Simulation summary

| Compound | Space group | Theory | Result |
|---|---|---|---|
| orthorhombic Cu$_{12}$Sb$_{3}$AsS$_{16}$ | Amm2 | r²SCAN | volume of the conventional unit cell 1219 Å³; number of formula units Z 2; volume per atom 19.05 Å³ |
| cubic MoIr$_{7}$ | Fm$\bar{3}$m | rSCAN | volume of the conventional unit cell (Z = 4) 460.8 Å³ |
| trigonal Al$_{4}$Te$_{2}$SeS | P3m1 | PBE+D3(BJ) | volume of the conventional unit cell 212.8 Å³; number of formula units Z 1 |
| β-silver iodide | P6$_{3}$mc | r²SCAN | volume of the conventional unit cell 142.3 Å³; number of formula units Z 2; volume per atom 35.57 Å³ |
| cubic Hf$_{2}$Mn | Fd$\bar{3}$m | r²SCAN | volume of the conventional unit cell 1838 Å³; number of formula units Z 32 |
| Ti5Ga3O | P63/mcm | r²SCAN | volume of the conventional unit cell (18 atoms) 259.6 Å³; volume per atom 14.42 Å³ |
| tetragonal LaRu$_{2}$Cd$_{2}$B | P4/mmm | optB88-vdW | volume of the conventional unit cell (6 atoms) 113.5 Å³ |
| trigonal La$_{4}$Mg$_{3}$W$_{3}$O$_{18}$ | P$\bar{3}$ | HSE | volume of the conventional unit cell (Z = 1) 361.5 Å³; volume per atom 12.91 Å³ |
| InGaAl2P4 | P3m1, no. 156 | PET-MAD-S 1.6 (machine-learned potential) | volume of the conventional unit cell 173.8 Å³; number of formula units Z 1 |
| orthorhombic CuHgPS$_{4}$ | Pna2$_{1}$ | r2SCAN+rVV10 | volume of the conventional unit cell (Z = 4) 583.8 Å³; volume per atom 20.85 Å³ |
| Rb3PuNb2O8 | P-3m1, no. 164 | r²SCAN | volume of the conventional unit cell (Z = 1) 268.7 Å³ |
| orthorhombic K$_{2}$Pu$_{2}$Cl$_{7}$ | Cmmm | r2SCAN+U | volume of the conventional unit cell (Z = 2) 689.3 Å³; volume per atom 31.33 Å³ |
| hexagonal HfMnZn$_{2}$ | P6$_{3}$/mmc | r²SCAN | volume of the conventional unit cell 756.5 Å³; number of formula units Z 12 |
| orthorhombic BaMgSe$_{2}$ | Cmcm | GGA-PBEsol | volume of the conventional unit cell (Z = 4) 461.5 Å³; volume per atom 28.84 Å³ |
| rhombohedral CuIn | R$\bar{3}$m | LDA | volume of the conventional unit cell (hexagonal axes) 99.82 Å³; number of formula units Z 3 |
| orthorhombic cobalt monoboride | Pnma | MACE-MPA-0 (machine-learned potential) | volume of the conventional unit cell 62.06 Å³; number of atoms in the cell 8; volume per atom 7.758 Å³ |